DFT results

At the DFT (PBEsol) level, orthorhombic CrErO$_3$ shows a conventional cell volume of 212.1 Å³ and a number of atoms in the cell of 20.
According to r²SCAN+U, trigonal O$_8$V$_2$W in P$\bar{3}$m1 has a unit cell volume of 157.0 Å³ and a number of formula units Z of 1.
According to DFT (r2SCAN), cubic Co$_2$CrV in Fm$\bar{3}$m has a volume of the conventional unit cell of 189.0 Å³ and a number of atoms in the cell of 16.
According to DFT (r2SCAN), tetragonal CoLaSi in P4/nmm has a cell volume V of 121.4 Å³, a number of formula units Z of 2 and a volume per atom of 20.23 Å³.